## ScCo4Sn (space group F-43m)
r2SCAN results
tin 5p occupation number per atom: 3.3
occupied Sn 5p band center relative to the Fermi level: -3.88 eV

## Y4GeS3 (space group R-3m)
r2SCAN results
yttrium 4d occupation number per atom: 2.1
germanium 4s occupation number per atom: 1.3
occupied Ge 4s band center relative to the Fermi level: -8.14 eV
germanium 4p occupation number per atom: 3.2
occupied Ge 4p band center relative to the Fermi level: -1.71 eV
sulfur 3p occupation number per atom: 4.7